Computed values

compound & symmetry & system & functional & remark & result \\
\hline
Sr$_2$LaGeN & Pnma & temperature: 300, bands: hse06, doping: 20 & r²SCAN's bands fitted to HSE06's (with spin-orbit coupling) & - & bandgap of the input band structure (HSE06 with spin-orbit coupling, negative if the bands overlap) 0.69 eV \\
MgCrAu6 & P4/mmm & - & r²SCAN + SOC & - & MAE per unit volume 0.48 MJ/m³; magnetocrystalline energy 0.41 meV per magnetic atom; magnetic anisotropy field H$_K$ 3.1 T; magnetic hardness parameter √(K/(μ₀M_s²)) 2.03; upper limit of the energy product 29 kJ/m³; spin-only magnetisation 0.38 T \\
C$_8$H$_6$S$_2$ & P2$_1$/c & - & HSE06+D3 & - & shortest H–neighbor distance in the first coordination shell 1.079 Å; maximum first-shell H–neighbour separation r$_{max}$ 1.082 Å \\
BaPd4Si2 & P42/mnm & - & r2SCAN meta-GGA & metallic, and in good metals electrons carry most of the heat & B/G ratio 2.95; v$_l$ 4.47 km/s; v$_t$ 2.16 km/s; v$_m$ 2.43 km/s; T$_D$ 277 K; amorphous limit of the lattice thermal conductivity 0.72 W/(m K) \\